First-principles data

Crystal, Space group, Case, Theory, Remark, Result
Zn(BF4)2 (zinc tetrafluoroborate), C2/c, -, HSE06, -, calculated band gap 8.88 eV
LaRh2Zn3, P6/mmm, -, r²SCAN, -, E_f -0.57 eV per atom
Y3Mg3Co, Fd-3m, -, r²SCAN, -, lightness (L*) 82; a* 0.00; CIE 1976 b* coordinate 4; chroma (C*ab) 4
Ga2GeS, I-42d, -, "HSE06 with spin-orbit coupling where it matters, at 300 K", -, n-type DOS effective mass md* at the HSE06 level 0.10 m_e
Li3GdAs2, P-3m1, -, r²SCAN, the magnetic order is undecided, total magnetic moment per atom 0.00 Bohr magnetons per atom
MnNbVO6, Cm, at 300 K, r²SCAN+U, -, cubic anharmonic force as a percentage of the harmonic force at classical thermal displacements 15; 4ph percentage of the scattering rate of heat-carrying modes 11; wave-like tunneling share of κL in percent 22
chalcopyrite Ga0.5Al0.5As, -, -, r²SCAN shifted to the HSE06 gap, -, static refractive index n(0) 3.05; high-frequency relative permittivity 9.28; n at 589 nm 3.50; birefringence Δn at long wavelengths 0.004; double refraction for 589 nm light 0.006; absorption threshold for vertical transitions at α = 1 μm⁻¹ 2.13 eV
(111)-oriented Pd4AuCd3 surface, Pmmm, -, r²SCAN, -, surface energy per unit area 1.27 J/m^2
AgScS2, P-3m1, Mn_Sc, r²SCAN with HSE06 band edges, -, zero-phonon line for electron capture in charge state 0 1.19 eV; relaxation energy for electron capture in charge state 0 0.42 eV; mean phonon energy ħω for electron capture at q = 0 30 meV; peak photon energy emitted if electron capture by the 0 charge state is radiative 0.77 eV
ZnGeTeO6, P312, -, r²SCAN, -, lowest zone-center optical phonon frequency (negative if imaginary) 137.8 cm⁻¹; average high-frequency dielectric constant 3.900; mean long-wavelength refractive index 1.975; extraordinary minus ordinary refractive index -0.155
Li3Dy2TmSe6, C2/m, -, r²SCAN, 4f levels left out, energy above the hull (EAH) 0.0 meV atom⁻¹; theoretical density 5.98 g/cm3
YPd12In3, P4/mmm, -, r²SCAN, -, reflectance (λ = 450 nm) 55 %; reflectance (λ = 550 nm) 66 %; reflectance (λ = 633 nm) 60 %; reflectance (λ = 650 nm) 59 %
Sr5OS4, I4, -, r²SCAN and r²SCAN+rVV10, signs depend on the cell's orientation, Pockels tensor component r51 (electronic part) 0.03 pm/V; Pockels tensor component r13 (electronic part) 0.03 pm/V; Pockels tensor component r33 (electronic part) -0.39 pm/V; Pockels tensor component r41 (electronic part) 0.00 pm/V
YPd4Cu3, P4/mmm, -, r²SCAN, -, shear modulus 46.1 GPa; Young's modulus 125 GPa; Poisson ratio (ν) 0.36; theoretical density 9.78 g/cm3; bulk modulus −V(∂P/∂V) 144 GPa; universal elastic anisotropy (AU) 1.4
V6RuRh5, P2/m, -, r²SCAN, -, mean atoms-in-molecules (AIM) basin volume for V 9.7 Å^3; mean atoms-in-molecules (AIM) basin volume for Ru 17.1 Å^3; mean atoms-in-molecules (AIM) basin volume for Rh 17.3 Å^3
Ti12PdZn3, P4/mmm, -, r²SCAN, -, ρλ along the worst axis 41.9 ×10⁻¹⁶ Ω m²; spin polarization of the current 2 %